{"compound": "AsBiSnTe", "space_group": "R3m, rhombohedral", "method": "r2SCAN+rVV10", "density [g/cm³]": 7.49, "cohesion energy [eV per atom]": 3.04, "density of states at the Fermi level [per eV per atom]": 0.02}
{"compound": "CrS", "space_group": "Pbcm, orthorhombic", "method": "HSE06", "maximum magnetic moment on an individual atom [μB]": 3.40, "volume magnetization μ_0M [T]": 0.00, "magnetic energy difference ΔE = E_other − E_FM (lowest-energy other order) [meV per magnetic atom]": -31, "lab value": "CrS (monoclinic, C2/c): ordered moment 3.4 μB (for Cr, neutron diffraction)"}
{"compound": "LiGa3", "space_group": "I4/mmm", "method": "PBE", "density [g/cm³]": 5.30, "formation energy with respect to competing phases [meV per atom]": 16, "cohesion energy [eV per atom]": 2.55, "density of states at the Fermi level [per eV per atom]": 0.31}
{"compound": "AsLiO4Rb2", "space_group": "Cmc21, orthorhombic", "method": "r2SCAN", "r2SCAN electronic dielectric constant": 2.56}